Computed values

Q: What does HSE06 give for ordered Sn0.3125Ge0.25Si0.4375 in Pm, no. 6?
A: The calculated bandgap is 0.00 eV.

Q: What does HSE06 give for Mg2Zn2STeSe2 in Pmm2?
A: The calculated bandgap is 2.31 eV.

Q: What does r2SCAN+SOC give for LaZr8 in I4/mmm, no. 139?
A: The calculated bandgap is 0.00 eV.

Task: estimate the r2SCAN result for RhPtZn2 in P4/mmm, no. 123.
Answer: calculated bandgap 0.00 eV